At the r²SCAN level, amorphous HfO<sub>2</sub> with a crystalline MoScN<sub>2</sub> metal gate, with 2 interfacial O atoms per nm² (remark: a learned potential made the glass) shows a vacuum WF of the gate electrode with the dielectric removed of 4.813 eV and a work per unit area to separate the interface without relaxation of 3.906 J/m².
At the r2SCAN+rVV10 level, C<sub>24</sub>H<sub>22</sub>CuN<sub>4</sub>O<sub>8</sub> (space group P-1) shows an energy separation to the next valence band of the same spin of 0.37 eV and a separation of the valence-band edges of the two spin channels of 0.38 eV.